Crystal  Space group  Functional  Remark  Result
LiAg3Cl4  C2/m  GFN1-xTB (tight binding)  doubtful: it relaxed to a cell whose proportions differ from the given one's by over 8%  cell volume 302.6 Å³; number of formula units Z 2; volume per atom 18.91 Å³
monoclinic CuNb2  P2_1/m, monoclinic  DFT-PBEsol  -  volume of the unit cell 92.87 Å³; number of atoms in the cell 6
triclinic PtCoMnV  P-1, triclinic  DFT-r2SCAN  doubtful  cell volume V 53.44 Å³; number of formula units Z 1; volume per atom 13.36 Å³
rhombohedral Sn2ZnMgO6  R3, rhombohedral  DFT-PBE  -  unit cell volume (hexagonal axes, 30 atoms) 354.6 Å³
InGaN2  I-42d  DFT-PBE  -  volume of the unit cell 220.0 Å³; number of atoms in the cell 16
orthorhombic Ba3SiO  Imma, orthorhombic  DFT-PBEsol  -  unit cell volume 590.3 Å³; number of atoms in the cell 20; volume per atom 29.52 Å³
Ba2TlSbO6  R-3  DFT-r2SCAN  -  conventional cell volume (hexagonal axes) 448.3 Å³; number of atoms in the cell 30
Sc3AlO6  R3  MACE-MPA-0 (machine-learned potential)  -  unit cell volume (hexagonal axes, Z = 3) 331.8 Å³